Computed values

Ba2Ni2ClF7 in P21/m was studied in DFT-HSE06, where its maximum absolute local magnetic moment on Ni (atomic-sphere integration) equals 1.73 Bohr magnetons.
Within DFT-HSE06, NaCr₂Cl₆ in C2/m, no. 12 is found to have a maximum absolute local magnetic moment on Cr (atomic-sphere integration) of 3.16 Bohr magnetons.
Sr₃CuPtO₆ in C2/c, no. 15 was studied in DFT-HSE06, where its maximum absolute local magnetic moment on Cu (atomic-sphere integration) equals 0.71 Bohr magnetons.
Fr₂WF₇ in C2/c, no. 15 was studied in DFT-HSE06, where its maximum absolute local magnetic moment on W (atomic-sphere integration) equals 0.46 Bohr magnetons.
Cu₆MoO₈ in Pm-3, no. 200 was studied in DFT-HSE06, where its maximum absolute local magnetic moment on Mo (atomic-sphere integration) equals 1.26 Bohr magnetons, its maximum absolute local magnetic moment on Cu (atomic-sphere integration) equals 0.69 Bohr magnetons and its maximum absolute local magnetic moment on O (atomic-sphere integration) equals 0.19 Bohr magnetons.
Within DFT-HSE06, Sr₃YbIrO₆ in R-3c, no. 167 is found to have a maximum absolute local magnetic moment on Yb (atomic-sphere integration) of 0.97 Bohr magnetons.
BaLaCrTiO₆ in Pmma, no. 51 was studied in DFT-HSE06, where its maximum absolute local magnetic moment on Cr (atomic-sphere integration) equals 2.37 Bohr magnetons.
Sr₄Ti₃VO₁₂ in I4/mmm, no. 139 was studied in DFT-HSE06, where its maximum absolute local magnetic moment on V (atomic-sphere integration) equals 0.78 Bohr magnetons.